| Formula | Space group | Functional | Real part of the relative permittivity at 633 nm | Imaginary part of the dielectric constant at a wavelength of 633 nm |
|---|---|---|---|---|
| Ca3Cu3Ga | C2/m | r2SCAN meta-GGA | -9.1 | 12 |
| ScHf3 | Pmm2 | r2SCAN meta-GGA | 6.1 | 20 |